Crystal  Symmetry  Method  HSE06 spin splitting at the conduction band minimum [meV]  HSE06 linear spin-splitting constant α_CBM [eV Å]  Rashba contribution to the spin texture at the conduction band edge (HSE06) [%]  HSE06 single-axis weight of the spin polarisation at the bottom of the conduction band [%]  HSE06-calculated overall uniaxial share of spin polarisation at the conduction band edge [%]  Valley splitting energy at the top of the valence band with the HSE06 hybrid functional [meV]
Bi₂GeO₅  Cmc2₁  HSE06 with spin-orbit coupling  0.000  0.18  3  66  66  0.000